Calculated properties

Task: estimate the r²SCAN result for Cd1 K1 S4 Tl1 Zr1 (I222).
Answer: cell volume (16 atoms) 413.7 Å³

Task: estimate the r²SCAN+D3(BJ)-ATM result for yttrium orthoaluminate (YAlO3) (Imma).
Answer: cell volume V (Z = 4) 201.0 Å³

Task: estimate the SevenNet-l3i5 (machine-learned potential) result for Ni3 Sb2 Sn2 (C2/m).
Answer: volume of the unit cell (Z = 2) 261.1 Å³ and volume per atom 18.65 Å³

Q: What does r²SCAN give for Co6 Nb1 Sc4 Ta1 (I4/mmm)?
A: The conventional cell volume is 365.7 Å³, the number of atoms in the cell is 24 and the volume per atom is 15.24 Å³.

Task: estimate the HSE result for gamma-silver(I) tungstate (Fd-3m).
Answer: cell volume V 840.6 Å³, number of atoms in the cell 56 and volume per atom 15.01 Å³

Task: estimate the PET-OMat-S (machine-learned potential) result for Co2Ag3 (R-3m).
Answer: unit cell volume (hexagonal axes, Z = 3) 227.3 Å³

Q: What does MACE-MPA-0 (machine-learned potential) give for Co2 Cu1 Te4 (Fd-3m)?
A: The cell volume V (56 atoms) is 1241 Å³.

Task: estimate the r²SCAN result for Mg1 O6 Pb2 Te1 (C2/m).
Answer: cell volume 255.6 Å³, number of formula units Z 2 and volume per atom 12.78 Å³